At the DFT (r2SCAN) level, orthorhombic Hf2Si3Se in Cmcm shows a unit-cell volume (24 atoms) of 411.8 Å³.
According to DFT (PBEsol), orthorhombic hafnium molybdenum silicide (HfMoSi) in Pnma has a volume of the conventional unit cell of 194.0 Å³, a number of formula units Z of 4 and a volume per atom of 16.17 Å³.